1. monoclinic chromium manganese iodide CrMn₂I₆ in C2/m, monoclinic, under biaxial strain of +1% in the (001) plane, other dimensions fixed: hybrid DFT (HSE06) maximum spin magnetic moment on a single atom 4.549 μB